DFT (PBE) gives W2Mo (No. 164) a density of states within about 0.2 eV of the Fermi level of 0.506 states/eV per atom and a mean Fermi velocity of 7.611 10⁵ m/s.
hybrid DFT (HSE06) gives Rb2Te5 (No. 12) a calculated band gap of 0.8 eV.
vdW-DF3-opt2 gives Zr4PSBr4 (No. 164) a calculated band gap of 0.0 eV.
hybrid DFT (HSE06) predicts that pyrochlore Ti2Lu2O7 has a calculated band gap of 4.3 eV.
a learned potential, which relaxed it where DFT didn't gives CrCs3Te3 (No. 193) a volume, as a learned potential alone relaxes it of 44.11 Å³ per atom, a formation energy, as a learned potential alone relaxes it of -0.819 eV per atom and an energy above rivals, as a learned potential alone relaxes it of 105 meV per atom.
DFT (r2SCAN) predicts that Dion–Jacobson Ta3Ba2CsO10 has a magnetic moment of 0.0 μB per atom.
DFT (r2SCAN) gives TaLi3O4 (No. 31) a density of 4.91 g/cm³, an energy above competing phases of 47 meV/atom and a cohesive energy of 5.65 eV/atom.
DFT (PBE) predicts that Ta2Ti (No. 164) has a magnetic moment of 0.0 μB per atom.
r2SCAN+U predicts that monoclinic NiYO3 perovskite has a volume of 11 Å³ per atom.
DFT (LDA) predicts that delafossite LaCuO2 (R-3m) has a lowest optical phonon at the zone centre (negative if imaginary) of 116.2 cm⁻¹.
PBEsol, harmonic predicts that AgRb3Cs2Sb2 (No. 166) (element: Rb) has a lowest optical phonon at Γ (negative if imaginary) by PBEsol of 33 cm⁻¹, a highest phonon at Γ without the LO shift by PBEsol of 182 cm⁻¹, a lowest phonon among the waves that double the cell (negative if imaginary) by PBEsol of 13 cm⁻¹, a most imaginary phonon (negative, or 0 if there is none) by PBEsol of 0 cm⁻¹, a top of the phonon spectrum by PBEsol of 190 cm⁻¹ and a mean phonon frequency by PBEsol of 64 cm⁻¹.
Experiment gives Sb2S3 (Pnma) an electronic permittivity of 7.2 (in the basal plane, 320 K, infrared reflectance). DFT (r2SCAN) predicts that Sb2S3 (No. 11) has an electronic permittivity of 9.56, a lowest optical vibration at Γ of 41 cm⁻¹, a highest vibration at Γ, with the longitudinal shift of 353 cm⁻¹ and a mean frequency of the polar vibrations of 53 cm⁻¹.
DFT (r2SCAN) predicts that KH2F3 (No. 71) has a volume of 15 Å³ per atom.
DFT (PBEsol) gives Nb2Ta (No. 139) (lattice fixed to that of TaMo2) a resistivity from phonons at 300 K (in the basal plane) of 12.51 μΩ cm, a resistivity from phonons at 300 K (along c) of 15.33 μΩ cm, an electron-phonon coupling constant λ of 1.043 and an electrons' mean free path at 300 K of 3.554 nm.
DFT (r2SCAN) gives Th2As2O (P21/c) a bulk modulus of 99 GPa.
DFT (LDA) gives Ga4AsP3 (P-43m) a hole mass (harmonic mean over directions) of 0.171 m_e and an energy of mixing from GaAs and GaP in the F-43m structure of 5.084 meV/atom.
hybrid DFT (HSE06) predicts that MoBiBO6 (No. 4) has a calculated least direct gap of 4.75 eV.
r2SCAN+U predicts that CaFe3O(PO4)3 (P21/m) (remark: the magnetic order is undecided) has a largest atomic moment of 4.02 μB, a magnetisation of 0.24 T and a lead of parallel spins over the best other order of -72 meV per magnetic atom.
DFT (PBE) predicts that NiSi2 (Fm-3m) (at 6 GPa) has a lowest optical phonon at the zone centre (negative if imaginary) of 324.2 cm⁻¹.
hybrid DFT (HSE06) predicts that RbLa2Br5 (I4/mcm) has a calculated least direct gap of 0.77 eV.
hybrid DFT (HSE06) predicts that Sn4Br7Cl (Pm) has a calculated band gap of 3.4 eV.
DFT (PBE) gives Fe2YLaI (No. 156) a density of 6.30 g/cm³, an energy above competing phases of 6 meV/atom, a cohesive energy of 4.41 eV/atom and a states at Fermi level of 0.65 per eV per atom.
DFT (PBEsol) predicts that CaMgTl2 (Fm-3m) has a mean linear thermal expansion at 300 K in the full quasi-harmonic approximation by PBEsol of 27.9 10⁻⁶/K, a share of the other modes' expansion at 300 K that stiffening modes cancel, by PBEsol of 0.0 % and an adiabatic warming under pressure at 300 K by PBEsol of 13.3 K/GPa.
DD-RSH-CAM with spin-orbit coupling gives La4(BH4)2(BO3)3(OH) (C2) a calculated band gap of 7.4 eV.